DFT results

compound, space group, method, input longitudinal modulus for the AMSET calculation [GPa]
Mg2HgS3, Fdd2, strained cells' stresses (r2SCAN), 84
chalcopyrite AgInS2, I-42d, strained cells' stresses (r2SCAN+rVV10), 81